Calculated properties

When CaNi₄Si₆ (space group I4̄2m) is calculated with r2SCAN, the Fermi-level density of states is 0.32 per eV per atom.
We ran HSE06 on InAl3P4 (space group R3m) (on the lattice of InAl3As4) and found that its computed lowest direct bandgap is 2.190 eV.
When AgEuSb (space group P6₃/mmc) is calculated with r²SCAN+rVV10, the R(450 nm) is 52 %, the R(550 nm) is 51 %, the R(633 nm) is 45 % and the R(650 nm) is 44 %.
When Ge₂HfNbSc₂ (space group P4̄m2) (lattice parameters set to Sc₂TiNbGe₂ values) is calculated with PBEsol, the wavenumber of the lowest-lying optical phonon at the Brillouin zone centre (negative if imaginary) is 121.5 cm^-1.
When TaMn2Pt (space group P4/mmm) is calculated with r2SCAN, the imaginary part of the dielectric constant due to interband transitions at 3 eV is 20 and the imaginary part of the dielectric constant due to interband transitions at 5 eV is 9.5.
We ran HSE06+SOC on tetragonal Ge₃Ru₂ and found that its electrical conductivity per relaxation time σ/τ of the undoped material at 600 K is 0.0055 ×10¹⁸ per Ω m s and its electrical conductivity per relaxation time σ/τ of the undoped material at 900 K is 0.12 ×10¹⁸ per Ω m s.
We ran r2SCAN on CrRuZn (space group I4mm) and found that its antiferromagnetic ordering temperature is 760 K, its mean-field transition temperature TMF is 1010 K, its Curie–Weiss θ is 225 K, its width of the magnon spectrum is 364 meV and its speed of the fastest magnons is 60 km s⁻¹.
When the (111) surface of Hf3InB (space group Pm-3m) (ending in half a plane of B over Hf3In) is calculated with r2SCAN, the surface formation energy is 2.33 J/m2.
We ran HSE12+SOC on FNa₃Te (space group Pm3̄m) (under biaxial strain of -0.8% in the (001) plane) and found that its computed energy band gap is 3.46 eV.
We ran r²SCAN with HSE06 band edges on interstitial Ta in N₃Sr₂Ta (space group C2/c) (in the growth environment that most promotes this defect) and found that its formation energy ΔEf with the Fermi level at the center of the bandgap is 2.85 eV.
When B₂LaNiRu (space group I4̄m2) is calculated with r2SCAN, the unscreened Drude plasma frequency ħω_p is 3.67 eV, the smallest principal value of unscreened ħω_p is 3.32 eV, the lowest bulk plasmon energy is 13.30 eV, the solar energy absorption of an opaque layer is 48 %, the light transmittance τv of a 10 nm layer is 23 % and the width of the photon-energy range with hyperbolic dispersion is 0.00 eV.
When SeSn₆Te (space group Pmm2) (under biaxial strain of -0.8% in the (010) plane) is calculated with TM (remark: doubtful), the density of states within about 0.4 eV of the Fermi energy is 0.397 states/eV per atom.
We ran r2SCAN on the (001) face of MgY₂Zn₄ (space group C2/m) (a half-occupied layer of Mg termination above Y) and found that its work function Φ is 3.49 eV.
We ran r²SCAN with HSE06 band edges on a Cu interstitial defect in B-O₅Ta₂ (in the growth environment that most promotes this defect) (remark: further charges may be stable) and found that its energy of formation for net charge +3 with the electron chemical potential at the VBM is -5.67 eV, its energy of formation for net charge +2 with the electron chemical potential at the VBM is -4.33 eV, its energy of formation for net charge +1 with the electron chemical potential at the VBM is -1.94 eV and its energy of formation for net charge 0 with the electron chemical potential at the VBM is 2.73 eV.
When Ti3VGa2 (space group Cmmm) is calculated with r2SCAN, the imaginary part of the dielectric constant due to interband transitions at 0.5 eV is 47, the imaginary part of the dielectric constant due to interband transitions at 0.75 eV is 36, the imaginary part of the dielectric constant due to interband transitions at 1 eV is 29, the imaginary part of the dielectric constant due to interband transitions at 1.25 eV is 31, the imaginary part of the dielectric constant due to interband transitions at 1.5 eV is 29 and the imaginary part of the dielectric constant due to interband transitions at 2 eV is 23.
We ran r²SCAN+U on CrNaO₈W₂ (space group P2/c) and found that its energy above the hull (EAH) is 0.0 meV/atom and its mass per unit volume is 6.81 g/cm³.
When MgRbSnTe₃ (space group P2₁/m) is calculated with r²SCAN+rVV10, the Sn 5s PDOS at EF (states/eV/Sn atom) is 0.48, the Sn 5p PDOS at EF (states/eV/Sn atom) is 0.069, the Te 5s PDOS at EF (states/eV/Te atom) is 0.006 and the Te 5p PDOS at EF (states/eV/Te atom) is 0.45.
When a 2D form of S₂Te (space group C2) (1 layer thick) is calculated with PET-OMat-S+D3(BJ) (machine-learned potential) (remark: doubtful: it relaxed to a cell whose proportions differ from the given one's by over 8%), the cleavage energy Ecl is 0.38 J/m2.
When a film of cubic cadmium sulfide (110) on copper gallium diselenide (101) is calculated with r²SCAN+rVV10, the work of separation is 0.531 J/m2, the shortest nearest-neighbour distance across the interface is 2.18 Å and the dipole-induced potential shift at the interface is 0.289 eV.
We ran r2SCAN on LaPd₂Zn₁₀ (space group Fmmm) and found that its magnitude of CQ(Pd) is 108 MHz and its highest-frequency Pd NQR line is 31.9 MHz.
When GeOSc (space group P4/nmm) is calculated with r2SCAN, the magnetization M is 0.00 μB/atom.
When AuBaGe₃ (space group I4mm) is calculated with r2SCAN, the phonon energy at which the cumulative resistivity at 77 K reaches 50% of its total is 11 meV.
We ran r2SCAN on La3Ni7Ga2 (space group R-3m) and found that its G-modulus is 41.9 GPa, its E is 112 GPa, its Poisson's ratio is 0.33, its mass per unit volume is 8.39 g/cm³, its bulk modulus is 112 GPa and its AU is 0.42.
When GaGe (space group F4̄3m) (lattice parameters set to SnGe values) is calculated with WC, the density of states within about 0.2 eV of the Fermi energy is 0.725 states/eV per atom and the mean Fermi speed is 6.191 10⁵ m/s.